{"compound": "Sc3Ru2Cd", "space_group": "P4/mmm, No. 123", "method": "r2SCAN", "formation energy per atom [eV/atom]": -0.6}
{"compound": "amorphous AlN", "system": "Y on Al's site, mean over sites", "method": "HSE06", "remark": "this method missed its lab check in oxides; a learned potential made the glass; only 2 of 6 sites gave a value", "vertical charge transition level above the VBM, charge +1 to 0 [eV]": 1.57, "vertical (Franck–Condon) +1 → 0 transition level below the CBM [eV]": 1.97, "vertical charge transition level above the VBM, charge 0 to +1 [eV]": -0.34, "vertical (Franck–Condon) 0 → +1 transition level below the CBM [eV]": 3.87}
{"compound": "Ga2Te3", "space_group": "Cm, No. 8", "method": "r2SCAN+rVV10", "average Bader charge of Ga [e]": 0.64, "average Bader charge of Te [e]": -0.43}
{"compound": "Zr12Sn3VO32", "space_group": "I-42m, No. 121", "method": "r2SCAN", "formation energy per atom [eV/atom]": -3.3}